Calculated properties

NdHf3S6 [No. 63] by r2SCAN+rVV10 → spectral width of the transparent region above the lowest plasmon frequency 0.00 eV, photon-energy span of the hyperbolic band 0.71 eV, metric chroma (C*) 10, color coordinate L* 49, redness (a*) 6, yellowness (b*) -9